{"formula": "GaAs doped to 10^20.6 cm⁻³ with beryllium and grown at 900 °C with the anion chemical potential a fraction 0.65 of the way from the anion-poor to the anion-rich limit", "xc": "HSE (33% exact exchange) defect energies in mass action", "log10 of the holes per cm³": 20.38, "log10 of the compensating charge per cm³": 19.74, "supersaturation [eV]": 0.229}
{"formula": "solid solution of 50 mol% GaP in GaAs, Mg-doped at a level of 10^20 cm⁻³, grown under hydrogen (10^−1 bar, 1000 °C, anion share 0.8) and thermally annealed at 550 °C", "xc": "VASP (PBEsol)", "log10 of the holes per cm³": 20.00, "log10 of the compensating charge per cm³": 17.22, "supersaturation [eV]": 0.140}
{"formula": "GaSb doped to 10^19 cm⁻³ with beryllium and grown at 500 °C with the anion chemical potential a fraction 0.2 of the way from the anion-poor to the anion-rich limit", "xc": "Our DFT code (r2SCAN)", "log10 of the holes per cm³": 19.23, "acceptor level [eV]": 0.00997, "supersaturation [eV]": -0.257}
{"formula": "GaP, doped with 10^17 cm⁻³ C, grown at 900 °C with anion share 0", "xc": "VASP (PBEsol)", "log10 of the holes per cm³": 16.98, "supersaturation [eV]": 0.203}
{"formula": "B-doped Si (10^20 cm⁻³) grown at 1200 °C", "xc": "VASP (PBEsol)", "log10 of the holes per cm³": 20.00, "log10 of the compensating charge per cm³": 13.26, "supersaturation [eV]": -0.0857}
{"formula": "4H-SiC with aluminum and tin doping concentrations of 10^17.5 and 10^17.2 cm^-3, respectively, grown at 1700 °C, an anion share of 1 and a hydrogen pressure of 10^−1 bar", "xc": "Our DFT code (r2SCAN)", "remark": "hydrogen from H2 or its compound with the anion, whichever gives it the lower chemical potential", "log10 of the holes per cm³": 17.09, "log10 of the compensating charge per cm³": 12.18, "log10 of the solubility per cm³": 20.18, "supersaturation [eV]": 0.318}
{"formula": "ZnTe, doped with 10^19.3 cm⁻³ As, grown at 1000 °C with anion share 0.3", "xc": "Our DFT code (r2SCAN)", "log10 of the holes per cm³": 19.30, "supersaturation [eV]": -0.620}
{"formula": "WS2 doped to 10^20.55 cm⁻³ with tantalum and grown at 1100 °C with the anion chemical potential a fraction 0.7 of the way from the anion-poor to the anion-rich limit", "xc": "VASP (PBEsol with hybrid band edges)", "log10 of the holes per cm³": 20.55, "acceptor level [eV]": 0.203, "supersaturation [eV]": -0.0140}
{"formula": "sample of SnS grown at 700 °C (anion share 0.8) with 10^20.5 Na and 10^20.4 Sb dopant atoms per cubic centimeter", "xc": "Our DFT code (r2SCAN)", "log10 of the holes per cm³": 20.37, "acceptor level [eV]": 0.00141, "log10 of the solubility per cm³": 20.89, "supersaturation [eV]": -0.00267}
{"formula": "Ga-doped Ge (10^20.28 cm⁻³) grown at 840 °C", "xc": "Our DFT code (r2SCAN)", "log10 of the holes per cm³": 20.28, "acceptor level [eV]": 0.00847, "log10 of the solubility per cm³": 20.91, "supersaturation [eV]": -0.525}
{"formula": "GaP doped to 10^17.4 cm⁻³ with magnesium and grown at 850 °C with the anion chemical potential a fraction 0.7 of the way from the anion-poor to the anion-rich limit", "xc": "Our DFT code (r2SCAN)", "log10 of the holes per cm³": 17.36, "acceptor level [eV]": 0.0392, "supersaturation [eV]": -0.631}
{"formula": "GaSe doped to 10^19 cm⁻³ with cadmium and grown at 900 °C with the anion chemical potential a fraction 1 of the way from the anion-poor to the anion-rich limit", "xc": "VASP (PBEsol)", "log10 of the holes per cm³": 18.98, "acceptor level [eV]": 0.0635, "log10 of the compensating charge per cm³": 17.17, "supersaturation [eV]": 0.199}
{"formula": "SnS, doped with 10^19.72 cm⁻³ Na, grown at 550 °C with anion share 1 and 10^−2 bar of hydrogen, annealed at 250 °C", "xc": "VASP (PBEsol with hybrid band edges)", "remark": "hydrogen from H2 or its compound with the anion, whichever gives it the lower chemical potential", "log10 of the holes per cm³": 19.76, "log10 of the compensating charge per cm³": 14.12, "supersaturation [eV]": -0.235}
{"formula": "SnSe, doped with 10^19.45 cm⁻³ Na, grown at 550 °C with anion share 1", "xc": "Our DFT code (r2SCAN)", "log10 of the holes per cm³": 20.14, "log10 of the compensating charge per cm³": 14.52, "supersaturation [eV]": -0.262}
{"formula": "CuInSe2, doped with 10^18.5 cm⁻³ Li, grown at 350 °C with anion share 1 and copper share 0.6 and 10^−2 bar of hydrogen, annealed at 350 °C", "xc": "Our DFT code (r2SCAN)", "log10 of the holes per cm³": 21.09, "acceptor level [eV]": 0.0386, "log10 of the compensating charge per cm³": 18.62}
{"formula": "CuI doped to 10^18.5 cm⁻³ with zinc and grown at 350 °C with the anion chemical potential a fraction 0.6 of the way from the anion-poor to the anion-rich limit", "xc": "HSE (33% exact exchange) defect energies in mass action", "log10 of the holes per cm³": 19.44}